{"compound": "Zr6Co2Ir", "space_group": "Immm", "method": "r2SCAN meta-GGA", "imaginary part of the interband dielectric function at 0.5 eV": 71, "imaginary part of the interband dielectric function at 0.75 eV": 51, "imaginary part of the interband dielectric function at 1 eV": 41, "imaginary part of the interband dielectric function at 1.25 eV": 38, "imaginary part of the interband dielectric function at 1.5 eV": 32, "imaginary part of the interband dielectric function at 2 eV": 28}
{"compound": "monolayer Mg(OH)2 stacked on monolayer PdSe2", "method": "r2SCAN+rVV10", "binding energy between the layers [meV/Å²]": 13.2, "interlayer distance d [Å]": 2.32, "interface dipole energy [eV]": -0.247}
{"compound": "In3Ta4Sc2C3", "space_group": "C2/c, no. 15", "method": "r2SCAN meta-GGA", "Sc 3d partial density of states at the Fermi level per eV per Sc atom": 0.54, "Ta 5d partial density of states at the Fermi level per eV per Ta atom": 0.67, "In 5s partial density of states at the Fermi level per eV per In atom": 0.024, "In 5p partial density of states at the Fermi level per eV per In atom": 0.15, "C 2p partial density of states at the Fermi level per eV per C atom": 0.052}
{"compound": "In", "space_group": "Fm-3m, no. 225", "method": "r2SCAN+rVV10", "ρ [g/cm³]": 7.43, "E_hull (compound itself excluded from the hull) [meV/atom]": 0, "energy of cohesion [eV/atom]": 2.65, "total density of states (TDOS) at E_F [per eV per atom]": 0.43, "observed": "In (A6, I4/mmm): density = 7.31 g/cm³ (298 K); In (I4/mmm): cohesive energy = 58 kcal/mol (298 K)"}
{"compound": "Rb2Ni2S3O12", "space_group": "P213", "system": "temperature: 300", "method": "Boltzmann equation in PET-OMat, on a structure that the potential relaxed and DFT didn't", "wave-like tunneling fraction of κ_L at 300 K from the Boltzmann transport equation with a machine learning potential [%]": 49.00, "relative contribution of four-phonon processes to the scattering of heat-carrying modes at 300 K, from the Boltzmann transport equation with a machine-learned potential [%]": 14.0, "mean free path above which phonons carry half of the heat at 300 K (Boltzmann transport, machine-learned potential) [nm]": 15.6, "phonon thermal conductivity along a at 300 K from the BTE with MLIP force constants [W/(m K)]": 0.94, "lattice contribution to the thermal conductivity along b at 300 K (Boltzmann transport, ML interatomic potential) [W/(m K)]": 0.94, "c-axis κ_lat at 300 K from Boltzmann transport with a machine-learned force field [W/(m K)]": 0.94}
{"compound": "U4BaO10", "space_group": "I4/mmm, no. 139", "method": "r2SCAN+U", "average Bader volume per Ba atom [Å3]": 22.8, "average Bader volume per U atom [Å3]": 15.5, "average Bader volume per O atom [Å3]": 12.6}
{"compound": "CrBa2S3", "space_group": "Pnma, no. 62", "method": "r2SCAN+rVV10", "E_form [eV/atom]": -1.88}
{"compound": "Al3Au4Ca2Ge", "space_group": "P-4m2, no. 115", "method": "r2SCAN meta-GGA", "imaginary part of the interband dielectric function at 0.5 eV": 75, "imaginary part of the interband dielectric function at 0.75 eV": 69, "imaginary part of the interband dielectric function at 1 eV": 43, "imaginary part of the interband dielectric function at 1.25 eV": 29, "imaginary part of the interband dielectric function at 1.5 eV": 24, "imaginary part of the interband dielectric function at 2 eV": 13}
{"compound": "NbAl3Ca3Si2O14", "space_group": "P321, no. 150", "method": "r2SCAN meta-GGA", "energy above hull (E_hull) [meV/atom]": 17, "energy of cohesion [eV/atom]": 6.42, "ρ [g/cm³]": 3.49}
{"compound": "AlGdO3(121) surface", "space_group": "Imma, no. 74", "system": "2 O termination above O, from the bulk band edges", "method": "r2SCAN meta-GGA", "surface electron affinity [eV]": 2.55}
{"compound": "MoI3", "space_group": "P63/mcm, no. 193", "method": "r2SCAN+U+rVV10", "average frequency weighted by the Mo partial VDOS [cm⁻¹]": 159, "average frequency weighted by the I partial VDOS [cm⁻¹]": 88}
{"compound": "PdFeTi2Sb2", "space_group": "I-42d, no. 122", "system": "P = 2.5 GPa", "method": "MACE-MPA-0+D3(BJ) (machine-learned potential)", "cell volume per atom [Å³/atom]": 17.1}